monoclinic F2H3K3O8S2 (C2, #5) was studied in r²SCAN, where its ratio of bulk to shear moduli (K/G) equals 2.13, its speed of longitudinal sound waves equals 4.04 km s⁻¹, its transverse speed of sound equals 2.17 km s⁻¹, its Debye sound velocity v_D equals 2.42 km s⁻¹, its Debye temperature equals 303 K and its minimal lattice thermal conductivity (k_min) equals 0.82 W/mK.
tetragonal AlCaZn6 (P4/mmm, #123) was studied in r²SCAN (remark: metallic, and in good metals electrons carry most of the heat), where its ratio of bulk to shear moduli (K/G) equals 2.86, its speed of longitudinal sound waves equals 4.24 km s⁻¹, its transverse speed of sound equals 2.07 km s⁻¹, its Debye sound velocity v_D equals 2.33 km s⁻¹, its Debye temperature equals 264 K and its minimal lattice thermal conductivity (k_min) equals 0.68 W/mK.
Within r²SCAN, Y3PtCu3 (Imm2) (remark: metallic, and in good metals electrons carry most of the heat) is found to have a ratio of bulk to shear moduli (K/G) of 4.33, a speed of longitudinal sound waves of 3.79 km s⁻¹, a transverse speed of sound of 1.59 km s⁻¹, a Debye sound velocity v_D of 1.80 km s⁻¹, a Debye temperature of 195 K and a minimal lattice thermal conductivity (k_min) of 0.51 W/mK.
LaCoRuSi2 (I-4m2) was studied in r²SCAN (remark: metallic, and in good metals electrons carry most of the heat), where its ratio of bulk to shear moduli (K/G) equals 1.48, its speed of longitudinal sound waves equals 5.81 km s⁻¹, its transverse speed of sound equals 3.47 km s⁻¹, its Debye sound velocity v_D equals 3.84 km s⁻¹, its Debye temperature equals 444 K and its minimal lattice thermal conductivity (k_min) equals 1.1 W/mK.
Within r²SCAN+rVV10, rhombohedral InSnTe (R-3m, #166) is found to have a ratio of bulk to shear moduli (K/G) of 1.83, a speed of longitudinal sound waves of 2.91 km s⁻¹, a transverse speed of sound of 1.64 km s⁻¹, a Debye sound velocity v_D of 1.82 km s⁻¹, a Debye temperature of 164 K and a minimal lattice thermal conductivity (k_min) of 0.32 W/mK.
Within r²SCAN, tetragonal NPdTi2Zr (P4/mmm, #123) (remark: metallic, and in good metals electrons carry most of the heat) is found to have a ratio of bulk to shear moduli (K/G) of 2.00, a speed of longitudinal sound waves of 6.70 km s⁻¹, a transverse speed of sound of 3.67 km s⁻¹, a Debye sound velocity v_D of 4.09 km s⁻¹, a Debye temperature of 495 K and a minimal lattice thermal conductivity (k_min) of 1.3 W/mK.
orthorhombic AlAuGaTi (Pmmm, #47) was studied in r²SCAN (remark: metallic, and in good metals electrons carry most of the heat), where its ratio of bulk to shear moduli (K/G) equals 2.15, its speed of longitudinal sound waves equals 4.92 km s⁻¹, its transverse speed of sound equals 2.64 km s⁻¹, its Debye sound velocity v_D equals 2.95 km s⁻¹, its Debye temperature equals 350 K and its minimal lattice thermal conductivity (k_min) equals 0.90 W/mK.
Within r²SCAN, tetragonal CuPdPtSc (I-4m2, #119) (remark: metallic, and in good metals electrons carry most of the heat) is found to have a ratio of bulk to shear moduli (K/G) of 2.67, a speed of longitudinal sound waves of 4.67 km s⁻¹, a transverse speed of sound of 2.34 km s⁻¹, a Debye sound velocity v_D of 2.62 km s⁻¹, a Debye temperature of 315 K and a minimal lattice thermal conductivity (k_min) of 0.85 W/mK.